Cu2S4SiSr (I-42m, #121) by PET-MAD-S 1.6 (machine-learned potential) → elastic constant C44 27.96 GPa, Poisson's ratio νH in the Hill approximation 0.348, vL (polycrystal) 4.888 km/s, transverse wave speed cT in a polycrystalline solid 2.358 km/s, Debye temperature derived from elastic moduli 292.6 K